Q: What does HSE06 give for trigonal TiNbSiC [P3̄m1, #164]?
A: The cell volume is 105.5 Å³ and the number of atoms in the cell is 8.

Task: estimate the PBEsol result for AgNi2Ga [P4/mmm].
Answer: cell volume 50.53 Å³, number of atoms in the cell 4 and volume per atom 12.63 Å³

Task: estimate the r2SCAN+rVV10 result for cubic CaTl₃ [Pm3̄m, #221].
Answer: cell volume (4 atoms) 109.2 Å³ and volume per atom 27.31 Å³

Task: estimate the r2SCAN result for α-Sr2VO4 [I4/mmm].
Answer: cell volume 182.7 Å³ and number of atoms in the cell 14